Q: What does LDA give for Li2CuAs (space group Fm-3m)?
A: The volume of the unit cell (Z = 4) is 198.2 Å³.

Q: What does MACE-MPA-0 (machine-learned potential) give for Nb2Co2SiGe (space group P-4m2)?
A: The unit cell volume (6 atoms) is 93.08 Å³.

Q: What does GGA-PBEsol give for Cs2SnPbF6 (space group P4/mmm)?
A: The unit cell volume is 215.0 Å³, the number of formula units Z is 1 and the volume per atom is 21.50 Å³.

Q: What does r²SCAN give for Li4ZnTi8V4N17 (space group I4/m)?
A: The cell volume V (Z = 2) is 614.0 Å³ and the volume per atom is 9.030 Å³.

Q: What does r²SCAN give for Sn3Se4 (space group C2/m)?
A: The volume of the unit cell (Z = 2) is 392.4 Å³.

Q: What does PET-OMAD-S (machine-learned potential) give for alpha-MoB?
A: The unit cell volume is 162.6 Å³, the number of formula units Z is 8 and the volume per atom is 10.16 Å³.

Q: What does r2SCAN+rVV10 give for Cs2NiSb2 (space group Cmmm)?
A: The unit cell volume (10 atoms) is 360.5 Å³ and the volume per atom is 36.05 Å³.

Q: What does Stillinger-Weber (force field) give for Cd7S4Se3 (space group R3m)?
A: The unit cell volume (hexagonal axes) is 1093 Å³ and the number of atoms in the cell is 42.

Task: estimate the HSE06 result for MoWIrCu (space group F222).
Answer: volume of the conventional unit cell (16 atoms) 226.6 Å³

Task: estimate the MACE-MPA-0 (machine-learned potential) result for MnAlB (space group Cmmm).
Answer: unit cell volume 133.7 Å³ and number of formula units Z 4

Task: estimate the MACE-MPA-0 (machine-learned potential) result for NaBaSrO6Cl (space group F-43m).
Answer: cell volume V 539.3 Å³, number of formula units Z 4 and volume per atom 13.48 Å³

Q: What does r²SCAN give for Hf3TiO8 (space group P-1)?
A: The unit cell volume is 267.1 Å³ and the number of atoms in the cell is 24.

Q: What does optB88-vdW give for marcasite-type FeSe2 (space group Pnnm)?
A: The unit-cell volume is 101.2 Å³, the number of atoms in the cell is 6 and the volume per atom is 16.86 Å³.

Task: estimate the GGA-PBE result for AuPd3 (space group R-3m).
Answer: unit-cell volume (hexagonal axes, 12 atoms) 191.6 Å³

Q: What does GGA-PBEsol give for IrRh2Fe3Co2 (space group Fmmm)?
A: The unit cell volume (32 atoms) is 384.2 Å³.

Q: What does GGA-PBEsol give for Cs2SnCl4I2 (space group I4/mmm)?
A: The cell volume V (Z = 2) is 629.9 Å³.